Calculated properties

* melilite-type barium magnesium disilicate, calculated at 300 K: r²SCAN lattice heat conductivity 3.6 W/m·K, κL (isotopically pure) 3.7 W/m·K, lattice thermal conductivity at a grain size of 100 nm 2.4 W/m·K, lattice thermal diffusivity αL 1.9 mm²/s, CV per unit volume 1.93 MJ/(m³ K), heat-capacity-weighted anharmonic phonon linewidth as a percentage of frequency 2.0
* CsLuW2O8 (P2/c), calculated at 300 K: r²SCAN κ_lat (a axis) 0.66 W/m·K, lattice thermal conductivity along [010] 2.0 W/m·K, lattice thermal conductivity κl in the c direction 3.1 W/m·K
* LaAsO3 (P2_1/c), calculated at 300 K: r²SCAN κ_lat (a axis) 2.5 W/m·K, lattice thermal conductivity along [010] 4.0 W/m·K, lattice thermal conductivity κl in the c direction 4.4 W/m·K
* SrCaZnAs2 (Cmc2_1), calculated at 300 K: r²SCAN+rVV10 κ_lat (a axis) 3.5 W/m·K, lattice thermal conductivity along [010] 1.9 W/m·K, lattice thermal conductivity κl in the c direction 2.4 W/m·K
* VMoF6 (R-3), calculated at 300 K: r²SCAN+U lattice heat conductivity 9.8 W/m·K, κL (isotopically pure) 9.9 W/m·K, lattice thermal conductivity at a grain size of 100 nm 7.0 W/m·K, lattice thermal diffusivity αL 3.8 mm²/s, CV per unit volume 2.59 MJ/(m³ K), heat-capacity-weighted anharmonic phonon linewidth as a percentage of frequency 2.4
* scandium niobate (ScNbO4) (Pnc2), calculated at 300 K: r²SCAN κ_lat (a axis) 8.5 W/m·K, lattice thermal conductivity along [010] 8.2 W/m·K, lattice thermal conductivity κl in the c direction 6.1 W/m·K
* Al2CTe (I-42d), calculated at 300 K: r²SCAN lattice heat conductivity 21 W/m·K, κL (isotopically pure) 22 W/m·K, lattice thermal conductivity at a grain size of 100 nm 8.4 W/m·K, lattice thermal diffusivity αL 12 mm²/s, CV per unit volume 1.75 MJ/(m³ K), heat-capacity-weighted anharmonic phonon linewidth as a percentage of frequency 0.49
* BiMnWO6 (Cc), calculated at 600 K: r²SCAN+U lattice heat conductivity 1.4 W/m·K, κL (isotopically pure) 1.4 W/m·K, lattice thermal conductivity at a grain size of 100 nm 1.3 W/m·K, lattice thermal diffusivity αL 0.47 mm²/s, CV per unit volume 2.95 MJ/(m³ K), heat-capacity-weighted anharmonic phonon linewidth as a percentage of frequency 8.0
* GeSi7 (P-43m), at 300 K: r²SCAN lattice heat conductivity 69 W/m·K, κL (isotopically pure) 76 W/m·K, lattice thermal conductivity at a grain size of 100 nm 22 W/m·K, lattice thermal diffusivity αL 42 mm²/s, CV per unit volume 1.64 MJ/(m³ K), heat-capacity-weighted anharmonic phonon linewidth as a percentage of frequency 0.30
* lithium scandium pyrophosphate (LiScP2O7) (P2_1), calculated at 300 K: r²SCAN κ_lat (a axis) 3.5 W/m·K, lattice thermal conductivity along [010] 3.4 W/m·K, lattice thermal conductivity κl in the c direction 3.5 W/m·K
* MoSBr (F-43m), calculated at 300 K: r²SCAN lattice heat conductivity 5.4 W/m·K, κL (isotopically pure) 5.5 W/m·K, lattice thermal conductivity at a grain size of 100 nm 3.4 W/m·K, lattice thermal diffusivity αL 3.1 mm²/s, CV per unit volume 1.75 MJ/(m³ K), heat-capacity-weighted anharmonic phonon linewidth as a percentage of frequency 0.67
* K2Zn3O4 (C2/c), calculated at 300 K: r²SCAN κ_lat (a axis) 2.1 W/m·K, lattice thermal conductivity along [010] 2.3 W/m·K, lattice thermal conductivity κl in the c direction 3.5 W/m·K
* Ho2NiB4O10 (P2_1/c), calculated at 600 K: r²SCAN+U lattice heat conductivity 5.4 W/m·K, κL (isotopically pure) 5.5 W/m·K, lattice thermal conductivity at a grain size of 100 nm 3.9 W/m·K, lattice thermal diffusivity αL 1.4 mm²/s, CV per unit volume 3.92 MJ/(m³ K), heat-capacity-weighted anharmonic phonon linewidth as a percentage of frequency 2.1
* ordered BaTe0.25S0.75 (Cmmm), calculated at 600 K: r²SCAN+rVV10 κ_lat (a axis) 1.5 W/m·K, lattice thermal conductivity along [010] 1.2 W/m·K, lattice thermal conductivity κl in the c direction 1.6 W/m·K
* La2CuP2O (C2/m), calculated at 600 K: r²SCAN lattice heat conductivity 2.3 W/m·K, κL (isotopically pure) 2.3 W/m·K, lattice thermal conductivity at a grain size of 100 nm 1.8 W/m·K, lattice thermal diffusivity αL 1.2 mm²/s, CV per unit volume 2.00 MJ/(m³ K), heat-capacity-weighted anharmonic phonon linewidth as a percentage of frequency 3.8
* silver metaborate (AgBO2) (I-42d), calculated at 300 K: r²SCAN lattice heat conductivity 8.3 W/m·K, κL (isotopically pure) 8.4 W/m·K, lattice thermal conductivity at a grain size of 100 nm 6.0 W/m·K, lattice thermal diffusivity αL 2.8 mm²/s, CV per unit volume 2.98 MJ/(m³ K), heat-capacity-weighted anharmonic phonon linewidth as a percentage of frequency 2.0